Computed values

Compound, Space group, Method, Incompressibility [GPa], lab value
Al, Fm-3m, GGA-PBE, 79, bulk modulus 76 GPa (fcc)
Mn3ScAl4O12, Im-3, r²SCAN+U, 232, -